Calculated properties

compound	space group	method	result
Li2K2SeS	P4mm, #99	DFT (r2SCAN)	cell volume 137.6 Å³; number of formula units Z 1; volume per atom 22.94 Å³
barium titanium oxide (Ba4Ti3O10)	Fmm2, #42	DFT (r2SCAN)	conventional cell volume (68 atoms) 951.3 Å³; volume per atom 13.99 Å³
CsTa8Si8N20	P-6m2	r2SCAN+rVV10	conventional cell volume (Z = 1) 466.2 Å³
Ga2BaSi2O8	C2/c, #15	revPBE+D3	unit cell volume (Z = 8) 1558 Å³